Calculated properties

Task: estimate the r²SCAN result for Pd5CuZn6 (Cmmm).
Answer: unscreened Drude plasma frequency ħω_p 7.06 eV, minimum Drude plasma frequency over polarization directions 6.03 eV, plasmonic quality factor −ε1/ε2 at 633 nm 1.0, solar energy absorption of an opaque layer 29 %, luminous transmittance of a 10 nm thick film 43 % and hyperbolic bandwidth 0.00 eV

Task: estimate the r²SCAN result for Tm2NiSn6 (Cmmm).
Answer: unscreened Drude plasma frequency ħω_p 4.65 eV, minimum Drude plasma frequency over polarization directions 2.80 eV, lowest-energy plasmon 14.31 eV, plasmonic quality factor −ε1/ε2 at 633 nm 0.21, solar energy absorption of an opaque layer 37 % and luminous transmittance of a 10 nm thick film 20 %

Q: What does r2SCAN+rVV10 give for Ag5GeTe6 (C2/m)?
A: The unscreened Drude plasma frequency ħω_p is 4.23 eV, the minimum Drude plasma frequency over polarization directions is 4.08 eV, the lowest-energy plasmon is 15.05 eV, the plasmonic quality factor −ε1/ε2 at 633 nm is 0.35, the solar energy absorption of an opaque layer is 36 % and the luminous transmittance of a 10 nm thick film is 45 %.

Task: estimate the r²SCAN result for Fe3Co (Imma).
Answer: unscreened Drude plasma frequency ħω_p 6.26 eV, minimum Drude plasma frequency over polarization directions 6.09 eV, lowest-energy plasmon 7.05 eV, plasmonic quality factor −ε1/ε2 at 633 nm 0.12, solar energy absorption of an opaque layer 38 % and luminous transmittance of a 10 nm thick film 24 %

Task: estimate the r²SCAN result for TiFeAl (Cmcm).
Answer: unscreened Drude plasma frequency ħω_p 3.76 eV, minimum Drude plasma frequency over polarization directions 3.38 eV, lowest-energy plasmon 17.17 eV, solar energy absorption of an opaque layer 45 %, luminous transmittance of a 10 nm thick film 24 % and hyperbolic bandwidth 0.00 eV

Task: estimate the r²SCAN result for Zr5Ni2Rh (I4/mcm).
Answer: unscreened Drude plasma frequency ħω_p 2.02 eV, minimum Drude plasma frequency over polarization directions 1.83 eV, lowest-energy plasmon 16.41 eV, plasmonic quality factor −ε1/ε2 at 633 nm 0.14, solar energy absorption of an opaque layer 38 % and luminous transmittance of a 10 nm thick film 22 %

Q: What does r²SCAN give for anyuiite (AuPb2)?
A: The unscreened Drude plasma frequency ħω_p is 5.75 eV, the minimum Drude plasma frequency over polarization directions is 5.39 eV, the lowest-energy plasmon is 11.64 eV, the plasmonic quality factor −ε1/ε2 at 633 nm is 0.30, the solar energy absorption of an opaque layer is 30 % and the luminous transmittance of a 10 nm thick film is 14 %.

Q: What does r²SCAN give for NbAuZn2 (P4/mmm)?
A: The unscreened Drude plasma frequency ħω_p is 5.67 eV, the minimum Drude plasma frequency over polarization directions is 4.80 eV, the lowest-energy plasmon is 15.00 eV, the plasmonic quality factor −ε1/ε2 at 633 nm is 0.25, the solar energy absorption of an opaque layer is 38 % and the luminous transmittance of a 10 nm thick film is 27 %.